V3Ba5O13 (P63/m, hexagonal); DFT-r2SCAN; total magnetization 0.00 μB per formula unit